First-principles data

| formula | symmetry | method | remark | net moment [μB/formula unit] |
|---|---|---|---|---|
| scandium iron carbide ScFeC2 | P4/nmm, no. 129 | r2SCAN | - | 0.00 |
| thallium magnesium uranium chloride TlMgUCl6 | P-31c, no. 163 | r2SCAN+U | - | 3.00 |
| VSiO3 | R-3 | r2SCAN+U | - | 0.00 |
| uranium rhodium germanide U2Rh3Ge5 | Cmc2_1, no. 36 | r2SCAN | - | 0.12 |
| Be2As2O7 | P-1, no. 2 | r2SCAN | - | 0.00 |
| BiCu3O2(SeO3)2Cl | Pmmn, no. 59 | LDA | in its own antiferromagnetic order | 0.00 |
| intermetallic ReRu6Ga5 | Cmmm, no. 65 | r2SCAN | - | 0.00 |
| calcium copper oxide CaCu2O2 | I4_1/amd, no. 141 | r2SCAN+U+rVV10 | - | 0.00 |
| ZnSeF6 | Pnma, no. 62 | r2SCAN+rVV10 | - | 0.00 |
| barium platinum arsenide BaPtAs2 | Cmcm, no. 63 | r2SCAN | - | 0.00 |
| rhombohedral titanium trifluoride | - | revTPSS | - | 1.0 |
| europium copper cobalt phosphide EuCuCoP2 | I-4m2, no. 119 | LDA+U | another spin order may be lower | 6.9 |
| CsCl-type cobalt monosilicide | Pm-3m, no. 221 | WC | - | 0.58 |
| magnesium manganese phosphide MgMn6P4 | P-6m2, no. 187 | r2SCAN | - | 0.00 |
| Li3(CN2)(OCN) | P3m1 | HSE06 | - | 0.00 |
| lithium molybdenum oxide Li4MoO5 | Cc, no. 9 | r2SCAN+U | - | 0.00 |
| intermetallic Sr2RhCu | R3m, no. 160 | r2SCAN+rVV10 | - | 0.00 |
| cesium rubidium copper phosphide CsRbCuP | P2_1/m, no. 11 | r2SCAN | - | 0.00 |
| HfVO4 | Pmc21 | HSEsol | another spin order may be lower | 1.00 |
| yttrium manganese scandium oxide Y8MnSc7O24 | P-1, no. 2 | r2SCAN0 | the magnetic order is undecided | 4.0 |
| CdInAsS | Pmn21 | r2SCAN | - | 0.00 |
| lithium tantalum oxide Li2Ta4O11 | R-3c, no. 167 | r2SCAN+rVV10 | - | 0.00 |
| barium osmium fluoride BaOsF6 | R-3m, no. 166 | r2SCAN+rVV10 | another spin order may be lower | 2.0 |
| mercury cadmium phosphide HgCdP4 | C222_1, no. 20 | r2SCAN+rVV10 | - | 0.00 |